First-principles data

Gd3Bi5O12 (I-43m) / r2SCAN and HSE06 (remark: signs depend on the cell's orientation) / e14 component of the piezoelectric stress tensor 0.20 C m⁻²
trigonal zirconium niobium molybdenum sulfide ZrNb₂MoS₈ (P3m1), neutral Mo on the S site (site 4 of 8), supercell size: 36 atoms, reference: pure elements / r2SCAN meta-GGA (remark: doubtful: it includes the strain energy of another functional's geometry) / defect formation energy 3.55 eV
zinc-blende GaAs (F-43m), O incorporated on the As sublattice complexed with O incorporated on the As sublattice / HSE06 hybrid DFT / E_bind (p-type limit, E_F = E_v, positive means attraction) 0.07 eV
monoclinic C₁₀H₈N₂ (P2₁/c) / G0W0+BSE / binding energy of the lowest zero-momentum exciton 1.361 eV / lowest optically allowed excitonic transition energy 4.187 eV / BSE refractive index at 589 nm 1.762
tetragonal copper antimonide Cu₄Sb (I4/m) / r2SCAN meta-GGA / 16 component of the elastic stiffness tensor in Voigt notation -6.6 GPa
cubic titanium zinc oxide Ti₃Zn₂O (P4₁32) / r2SCAN meta-GGA / mean Bader basin volume V_Bader of Ti 11.3 Å3 / mean Bader basin volume V_Bader of Zn 17.4 Å3 / mean Bader basin volume V_Bader of O 10.1 Å3
monoclinic scandium sulfide Sc₂S₃ (C2/m), vacancy on the S sublattice, on the 4i (0.26, 0, 0.76) site / HSE06 hybrid DFT (remark: further charges may be stable) / double donor level (1+/2+) above E_v 1.86 eV / double donor level (1+/2+) below E_c 0.06 eV / donor level (0/1+) above E_v 1.90 eV / donor ionization energy (0/1+) 0.01 eV
cubic intermetallic CaMgInGa (F-43m) / r2SCAN meta-GGA / unscreened Drude plasma energy 4.02 eV / lowest plasmon excitation energy 11.93 eV / negative of the ratio of the real to the imaginary part of the permittivity at 633 nm 2.3 / fraction of incident sunlight absorbed by an opaque specimen 20 % / T_vis of a 10 nm film 41 % / average interband ε₂ between 800 and 2500 nm 52
Zr2Si (I4/mcm), Zr migration by the vacancy mechanism, path: the easiest / r2SCAN on a learned potential's paths / diffusion barrier 1.73 eV
4H-SiC, P incorporated on the Si sublattice complexed with N incorporated on the C sublattice / r2SCAN meta-GGA / metastable double donor level (1+/2+) above E_v 1.56 eV / metastable donor level (0/1+) above E_v 1.64 eV
Ag3Sc(PO4)2 (C2/m) / r2SCAN shifted to the HSE06 gap / n_∞ 1.88 / optical permittivity ε_opt 3.52 / refractive index n (λ = 589 nm) 1.91 / Δn(λ → ∞) 0.044 / Δn at 589 nm 0.050 / Abbe number V_d 36
La2Pt8NiPd (P6/mmm) / MACE-MPA-0 (machine-learned potential) / V/N 18.6 Å³ per atom
monoclinic cadmium zinc telluride Cd₂ZnTe₃ (Cc) / HSE06 hybrid DFT / theoretical band gap 1.76 eV
cubic intermetallic Sr₃Ir₄Ga₄ (I-43m) / r2SCAN meta-GGA / ε_2^inter(0.5 eV) 73 / ε_2^inter(0.75 eV) 43 / ε_2^inter(1 eV) 38 / ε_2^inter(1.25 eV) 24 / ε_2^inter(1.5 eV) 17 / ε_2^inter(2 eV) 9.8
trigonal intermetallic ZrTi₃Zn₈ (P3m1) / r2SCAN meta-GGA / principal component of the electric field gradient at the zirconium site -0.39 ×10²¹ V/m² / EFG asymmetry parameter η at the Zr site 0.00 / magnitude of the Zr quadrupole coupling constant 1.66 MHz / highest ν_NQR(Zr) 0.498 MHz
monoclinic HfO₂, F incorporated on the O sublattice complexed with Ba incorporated on the Hf sublattice / r2SCAN meta-GGA (remark: the host may rearrange around Ba_Hf–F_O(+1)) / transition level (1-/1+) above E_v 0.61 eV
La3InO6 (Cmc21), La on In's site, in the growth that favours it most / r2SCAN with HSE06 band edges (remark: further charges may be stable) / defect formation energy of the -1 charge state for E_F at the valence band edge 4.64 eV / defect formation energy of the -2 charge state for E_F at the valence band edge 7.90 eV
α-CdUO₄ / r2SCAN shifted to the HSE06 gap / n_∞ 2.38 / optical permittivity ε_opt 5.66 / refractive index n (λ = 589 nm) 2.50 / Δn(λ → ∞) 0.022 / Δn at 589 nm 0.024 / Abbe number V_d 14
orthorhombic PaCo₂SiC (Cmcm) / r2SCAN meta-GGA / average partial charge on protactinium by Bader partitioning 1.95 e / average partial charge on cobalt by Bader partitioning -0.20 e / average partial charge on silicon by Bader partitioning -0.10 e / average partial charge on carbon by Bader partitioning -1.45 e
tetragonal ruthenium aluminum germanide Ru₂AlGe (P4/mmm) / r2SCAN meta-GGA (remark: metallic, and in good metals electrons carry most of the heat) / ratio of bulk modulus to shear modulus 1.99 / longitudinal wave speed c_L 6.45 km/s / S-wave velocity V_S 3.54 km/s / Debye sound velocity v_D 3.94 km/s / Debye temperature 496 K / lower limit of lattice thermal conductivity 1.3 W/m-K
monoclinic lanthanum americium bromide LaAmBr₄ (C2/c) / HSE06 hybrid DFT (remark: HSE06's gap comes out well under the semilocal one, so its electrons may have settled in another state) / theoretical band gap 0.00 eV
1L-Bi₂Se₃ contacted by VSe₂ / r2SCAN+rVV10 / rigid work of separation 0.270 J m⁻² / interfacial spacing 3.322 Å / work function Φ of the contact 5.228 eV
monoclinic intermetallic Ba₂Al (C2/m), (100) slab / r2SCAN+rVV10 / surface energy per unit area 0.34 J m⁻²
NaNb3O8 (Ibam) / r2SCAN meta-GGA / NN Nb–O separation 1.83 Å / NN Na–O separation 2.46 Å
SrMg2Si2 (P21/m) / r2SCAN meta-GGA / mean Bader basin volume V_Bader of Sr 20.5 Å3 / mean Bader basin volume V_Bader of Mg 7.3 Å3 / mean Bader basin volume V_Bader of Si 39.6 Å3
norsethite BaMg(CO₃)₂ (R-3c), K incorporated on the Ba sublattice / r2SCAN with HSE06 band edges (remark: further charges may be stable) / E_ZPL (electron capture, initial charge 0) 4.79 eV / lattice reorganization energy λ (e⁻ capture, initial q = 0) 1.24 eV / average phonon energy for electron capture in charge state 0 74 meV / configuration-coordinate crossing-point barrier for electron capture by the 0 charge state 2.54 eV / luminescence peak if a centre of charge 0 captures an electron radiatively 3.55 eV / 300 K emission peak width (FWHM) for capture of a CBM electron by the 0 charge state 0.76 eV
orthorhombic yttrium gallium molybdenum oxide YGaMoO₆ (P2₁2₁2₁) / r2SCAN meta-GGA / density 5.61 g/cc / signed distance to the hull of all other phases (positive above) 66 meV per atom / atomisation energy per atom 5.90 eV per atom
tetragonal intermetallic Mg₆InGa (P4/mmm) / r2SCAN meta-GGA / CIE L* 92 / CIELAB a* 3 / CIE b* 0.00 / CIELAB chroma 3
monoclinic barium platinum antimonide BaPt₂Sb₂ (P2₁/m) / r2SCAN meta-GGA / mean Bader basin volume V_Bader of Ba 25.2 Å3 / mean Bader basin volume V_Bader of Pt 25.1 Å3 / mean Bader basin volume V_Bader of Sb 23.2 Å3
rhombohedral CeHI₂ (R3m) / r2SCAN+D3(BJ) / net spin moment 0.25 μB/atom
tetragonal lanthanum nickel phosphide La₃Ni₈P₈ (P4/mmm), (001) slab / RPBE / H adsorption energy (RPBE) -0.16 eV
tetragonal intermetallic YPdAuAg (I-4m2), neutral vacancy on the Y sublattice, 32 atoms/cell / DFT (PBEsol) / mean density of states in a window of roughly ±0.4 eV centred on E_F 0.380 states/eV per atom